First-principles data

r2SCAN+rVV10 run on SrLaAuSe2S [Cmcm, #63] finished: energy separation ΔE to the next valence band = 0.00 eV
r2SCAN+rVV10 run on Fr2PtP2 [Cmcm] finished: energy separation ΔE to the next valence band = 0.52 eV
r2SCAN+rVV10 run on Mg(CH2N5)2·4H2O [P-1, #2] finished: energy separation ΔE to the next valence band = 0.20 eV
r2SCAN+rVV10 run on KSrCuBr4 [P21/m, #11] finished: energy separation ΔE to the next valence band = 0.01 eV
DFT-r2SCAN run on RbTl2CdF5 [Immm, #71] finished: energy separation ΔE to the next valence band = 0.35 eV
DFT-r2SCAN run on sodium bromate [P213, #198] finished: energy separation ΔE to the next valence band = 0.00 eV
r2SCAN+rVV10 run on C9H12BNO4 [P21, #4] finished: energy separation ΔE to the next valence band = 0.11 eV
r2SCAN+rVV10 run on Hg2As3Cl [C2/c, #15] finished: energy separation ΔE to the next valence band = 0.00 eV
DFT-r2SCAN run on silver dichromate [C2/m, #12] finished: energy separation ΔE to the next valence band = 0.38 eV
r2SCAN+rVV10 run on C6H4N2O2S3 [P21/c, #14] finished: energy separation ΔE to the next valence band = 0.00 eV
r2SCAN+rVV10 run on Ge4As2Te7 [R-3m, #166] finished: energy separation ΔE to the next valence band = 0.31 eV
DFT-r2SCAN run on Cu2CdGeSe2S2 [C2] finished: energy separation ΔE to the next valence band = 0.01 eV
r2SCAN+rVV10 run on C26H16N6 [P-1, #2] finished: energy separation ΔE to the next valence band = 0.15 eV
r2SCAN+rVV10 run on LaBr2F [R3m, #160] finished: energy separation ΔE to the next valence band = 0.19 eV
r2SCAN+rVV10 run on C2H12FN6O3P [Cm, #8] finished: energy separation ΔE to the next valence band = 0.09 eV
r2SCAN+rVV10 run on C3H6N8 [P-1] finished: energy separation ΔE to the next valence band = 0.07 eV